Computed values

crystal & space group & theory & formation energy [eV/atom] \\
\hline
La$_3$ZnSi$_3$ & No. 44 & r²SCAN & -0.76 \\